Calculated properties

| Compound | Symmetry | Method | States at the Fermi level [per eV per atom] |
|---|---|---|---|
| CoNi2InB | No. 123 | r2SCAN meta-GGA | 0.42 |
| Mg14InSn | No. 123 | r2SCAN meta-GGA | 0.34 |
| Pd3Bi2S2 | C2/m | r2SCAN meta-GGA | 0.28 |
| Au3Bi4 | No. 12 | r2SCAN+rVV10 | 0.44 |
| Sr2NiGa7 | No. 115 | r2SCAN meta-GGA | 0.36 |
| Sr8AgZn2 | C2/m | r2SCAN meta-GGA | 0.61 |
| La2ZnIn8 | No. 123 | r2SCAN meta-GGA | 0.42 |
| La6AuZn5 | No. 71 | r2SCAN meta-GGA | 0.96 |
| Ti3SiN4 | No. 221 | r2SCAN meta-GGA | 0.44 |
| HfZrBiAs | No. 187 | r2SCAN meta-GGA | 0.26 |
| Ta4NbRu | No. 65 | r2SCAN meta-GGA | 0.66 |
| Na6IF12 | No. 148 | r2SCAN meta-GGA | 0.28 |